Calculated properties

compound	symmetry	method	result
O4TiZr	I-4m2, no. 119	PBE+U	volume of the unit cell 159.4 Å³; number of formula units Z 2
hexagonal GaTe	P63/mmc	PBE+D3(BJ)	unit cell volume (Z = 4) 239.3 Å³
CaPbPd	Pnma, no. 62	r²SCAN	volume of the unit cell (Z = 4) 285.6 Å³; volume per atom 23.80 Å³
Ta5Te2W	P4mm, no. 99	r2SCAN+rVV10	unit-cell volume 162.2 Å³; number of formula units Z 1; volume per atom 20.28 Å³
AsGaInSb	Pmm2, no. 25	PET-OMat-S (machine-learned potential)	conventional cell volume (4 atoms) 119.4 Å³
AlBaGeH	P3m1, no. 156	GGA-PBEsol	conventional cell volume 82.83 Å³; number of atoms in the cell 4
CeOs2RhB2	Cmmm	r²SCAN	volume of the conventional unit cell (12 atoms) 160.6 Å³
ordered MgS0.5Te0.5	R3m, no. 160	revTPSS	unit cell volume (hexagonal axes, 12 atoms) 336.6 Å³
LaMnAl11	C2/m	r²SCAN	cell volume (26 atoms) 447.2 Å³
Bi3SbSeTe5	R3m, no. 160	r2SCAN+D3(BJ)	unit-cell volume (hexagonal axes, Z = 3) 999.1 Å³
hexagonal InGaO3	P63/mmc	PW91	volume of the conventional unit cell 121.7 Å³; number of formula units Z 2
Tl2SrPb2Se4	C2/m	r²SCAN	unit cell volume (Z = 2) 590.3 Å³
Au2BaSi2	Fmmm, no. 69	GGA-PBEsol	unit cell volume 412.3 Å³; number of formula units Z 4
CaNb2Tc3	P4/mmm, no. 123	GGA-PBEsol	volume of the unit cell (6 atoms) 102.7 Å³
AlAs2BaCu	I-4m2, no. 119	OFR2	volume of the unit cell (Z = 2) 214.9 Å³
Si3Sn	P-3m1, no. 164	DFT-LDA	volume of the unit cell 182.3 Å³; number of formula units Z 2
LiFePO4	Pnma	r²SCAN	unit-cell volume 288.1 Å³; number of formula units Z 4; volume per atom 10.29 Å³
CaInAsO	P63mc	TPSSh	cell volume V 171.8 Å³; number of atoms in the cell 8
In4GaP3Sb2	Imm2	PET-MAD-S 1.6 (machine-learned potential)	conventional cell volume 559.7 Å³; number of formula units Z 2
Zr3Ag	Pm-3n	r2SCAN-L	cell volume (8 atoms) 172.0 Å³; volume per atom 21.50 Å³
BiF4Rb	P4/mmm, no. 123	r²SCAN	unit cell volume (Z = 1) 104.9 Å³
CsRb2SSe3V	Pnma, no. 62	r2SCAN+rVV10	conventional cell volume (32 atoms) 1063 Å³; volume per atom 33.23 Å³
Al3As2GaN2	P3m1, no. 156	PET-OMat-S (machine-learned potential)	volume of the unit cell (8 atoms) 133.6 Å³; volume per atom 16.70 Å³
As2BePb	R3m, no. 160	GGA-PBE	conventional cell volume (hexagonal axes) 289.4 Å³; number of formula units Z 3